DFT results

r²SCAN+U gives ScMn2Ba3O9 in #194 (at a temperature of 300 K) a lattice thermal conductivity κL of an individual 100 nm crystallite along the a axis of 2.5 W m-1 K-1, a κL along b in a single 100 nm grain of 2.5 W m-1 K-1 and a κL ∥ c (within one 100 nm grain) of 2.8 W m-1 K-1. r²SCAN+rVV10 gives the (114) surface of CuGa3As2Te2 in P-4m2 a surface energy γ of 0.64 J m-2. r²SCAN+rVV10 predicts that PtHg2Cs2Br8 in #12 has a calculated lowest direct bandgap including spin-orbit interaction of 1.71 eV. HSE gives tin replacing bismuth in Bi2O6Se in #68 (remark: further charges may be stable) a trap level Et − Ev (+1/-1) of 2.14 eV and a trap depth Ec − Et (+1/-1) of 1.39 eV. r²SCAN with HSE06 band edges predicts that Li on Zn's site in Cd4ZnS5 in R3m has a number of unpaired electrons in the +1 charge state of 0.00, a number of unpaired electrons in the 0 charge state of 1 and a number of unpaired electrons in the -1 charge state of 0.00. r²SCAN predicts that SnGaSr in #156 has an elastic modulus c11 of 105 GPa, an elastic modulus c12 of 26.3 GPa, an elastic modulus c13 of 20.6 GPa, an elastic modulus c33 of 58.3 GPa, an elastic modulus c44 of 29.8 GPa and an elastic modulus c14 of -9.2 GPa. HSE predicts that Ga4Mg2Ca in #139 (remark: doubtful: the k-mesh, or the interpolation on it, may be too coarse) has a density of states N(E) averaged over approximately EF ± 0.2 eV of 0.365 states/eV per atom. r²SCAN predicts that GaCa2Si in #11 has a formation energy from the elements of -0.59 eV per atom. r²SCAN gives Mn2CaP2 in #164 (under uniaxial strain of +1.5% in the [0001] direction, other dimensions fixed) a calculated VBM–CBM gap of 0.00 eV. GGA-PBEsol gives ZnHfMg in #129 an electrical resistivity at 300 K of 38.9 uOhm cm. r²SCAN gives GaBaH5 in #31 a formation energy from the elements of -0.34 eV per atom. RS-DDH predicts that HgMgSe2 in #115 (under biaxial strain of +1.2% in the (001) plane) has a calculated min. direct gap of 1.364 eV. MACE-MPA-0 (machine-learned potential) predicts that bismuth niobate in #88 has a minimum optical phonon frequency ω_min at the Γ point (imaginary modes negative) of 65.34 cm⁻¹. r²SCAN predicts that CaAu2Ga in R-3m has a CIE 1976 lightness of 86, a color coordinate a* of -3, a CIELAB b* (+ yellow, − blue) of 18 and a C* value in CIELAB color space of 18. r²SCAN+rVV10 predicts that Ga2BaBr6 in #146 has a ⟨V_Bader⟩(Ba) of 29.1 Å^3, a ⟨V_Bader⟩(Ga) of 16.1 Å^3 and a ⟨V_Bader⟩(Br) of 41.5 Å^3. r²SCAN+U+rVV10 predicts that AgPb2MnCl8 in P2/m has an electric field gradient Vzz at Ag of 3.70 ×10²¹ V/m², an electric field gradient asymmetry η at the silver nucleus of 0.47, an electric field gradient Vzz at Pb of 2.32 ×10²¹ V/m², an electric field gradient asymmetry η at the lead nucleus of 0.06, an electric field gradient Vzz at Mn of 1.01 ×10²¹ V/m² and an electric field gradient asymmetry η at the manganese nucleus of 0.79. r²SCAN+rVV10 with HSE06 band edges predicts that Fe on Al's site in AgCdAlTe3 in Cm (in the growth that favours it most) has a midgap formation energy of 0.27 eV. r²SCAN+U predicts that quadruple perovskite Fe4Cu3SrO12 in #204 has a Bader partial charge averaged over Sr sites of 1.60 e, a Bader partial charge averaged over Cu sites of 1.33 e, a Bader partial charge averaged over Fe sites of 1.94 e and a Bader partial charge averaged over O sites of -1.11 e. r²SCAN gives Na2Mo2O7 in P-1 an electron effective mass of 7.40 m0. r²SCAN gives dilute niobium replacing iron in iron tetraboride in #58 a solution energy referenced to the solute chemical potential at saturation of 2.83 eV and a solute relaxation volume of 10.7 Å³ per solute atom. GGA-PBEsol predicts that Zr3Ti3CoSe2 in P-62m has a c33 of 233.1 GPa, a c44 of 99.74 GPa, a Poisson's ratio (Voigt–Reuss–Hill average) of 0.267, a longitudinal wave velocity of the polycrystalline aggregate of 6.009 km/s, a shear sound speed (polycrystalline) of 3.388 km/s and a Debye temperature from elastic constants of 438.3 K. r²SCAN+rVV10 predicts that PdSn4S3 in Pm has a real part of the relative permittivity at 633 nm of 14 and an imaginary permittivity ε″ at 633 nm of 17. r²SCAN+rVV10 gives a (010) slab of Ge4Te3Se in #13 (terminated by 2 Te over 2 Ge, from the bulk band edges) a VBM depth below vacuum of 4.40 eV. r²SCAN predicts that a (110) slab of Zn6Mo in #225 (terminated by MoZn2 over 4 Zn) has a work function of 3.36 eV.